Simulation summary

formula & functional & remark & result \\
\hline
film of a-Nb$_{0.7}$Si$_{0.3}$O$_{1.71}$N$_{0.43}$ on GaN & r²SCAN with hybrid band edges & a learned potential made the glass; this method failed a lab check: barrier for electrons & electron barrier 0.809 eV \\
Fm-3m ThGe(100) on Fm-3m K2SnCl6(100) & r²SCAN+rVV10 with HSE06 band edges & this method failed a lab check: a barrier's change between two metals on one substrate & electron barrier 0.20 eV; hole barrier 3.49 eV \\
Si (110)/Zr$_{2}$Si interface, with interfacial N & r²SCAN with HSE06 band edges & this method failed its lab check & electron barrier 0.33 eV; hole barrier 0.79 eV \\
Si (110)/Be$_{4}$B interface & r²SCAN with HSE06 band edges & this method failed its lab check & electron barrier 0.25 eV; hole barrier 0.87 eV \\
GaAs (001)/PtCoO$_{2}$ interface & r²SCAN with HSE06 band edges & this method failed its lab check & electron barrier 1.26 eV; hole barrier -0.03 eV \\
K on ZnS(110) & r²SCAN with HSE06 band edges & this method failed a lab check: a barrier's change between two contacts on one III–V crystal; this method failed a lab check: a barrier's change between two nitrides or other such compounds on Si or Ge & electron barrier 0.0438 eV; hole barrier 3.31 eV \\
P4/mmm MnPd(001) on R-3m CuAlO2(01-12) & r²SCAN+rVV10 with HSE06 band edges & this method failed a lab check: a barrier's change between two metals on one substrate & electron barrier 1.03 eV; hole barrier 2.47 eV \\
Pm$\bar{3}$m MgAu (111) on P$\bar{3}$m1 CaI$_{2}$ (0001) & r²SCAN+rVV10 with HSE06 band edges & this method failed a lab check: a barrier's change between two metals on one substrate & electron barrier 1.36 eV; hole barrier 2.92 eV \\
Fm$\bar{3}$m Pt (100) on I4/mmm Ca$_{4}$As$_{2}$O (001) & r²SCAN+rVV10 with HSE06 band edges & this method failed a lab check: a barrier's change between two metals on one substrate & electron barrier 0.54 eV; hole barrier 1.32 eV \\
calcite-structured CaCO$_{3}$ (10$\bar{1}$4) covered by Pb (111) & r²SCAN+rVV10 with HSE06 band edges & - & electron barrier 3.43 eV \\
ZrSiTe–1L-MoSi$_{2}$N$_{4}$ interface & r²SCAN+rVV10 with HSE06 band edges & this method failed a lab check: a barrier's change between two contacts, against spectra & electron barrier 1.234 eV; hole barrier 1.143 eV \\
AlSb (110)/Os interface & r²SCAN with HSE06 band edges & this method failed a lab check: a barrier's change between two contacts on one III–V crystal; this method failed a lab check: a barrier's change between two nitrides or other such compounds on Si or Ge & electron barrier 0.641 eV; hole barrier 0.930 eV \\
3C-SiC (001)/ScAg$_{4}$ interface & r²SCAN with HSE06 band edges & this method failed its lab check & electron barrier 0.40 eV; hole barrier 1.82 eV \\
AlGaN$_{2}$ (0001)/Ir$_{2}$P interface & r²SCAN with HSE06 band edges & this method failed its lab check & electron barrier 1.77 eV; hole barrier 2.41 eV \\
Pm-3m ZrRh3(110) on C2/m ZnV2O6(001) & r²SCAN+rVV10 with HSE06 band edges & this method failed a lab check: a barrier's change between two metals on one substrate & electron barrier 0.555 eV; hole barrier 3.03 eV \\
Fm$\bar{3}$m Al (110) on R$\bar{3}$ CaSnF$_{6}$ (01$\bar{1}$2), fit 2 & r²SCAN+rVV10 with HSE06 band edges & this method failed a lab check: a barrier's change between two metals on one substrate & electron barrier 0.924 eV; hole barrier 7.05 eV \\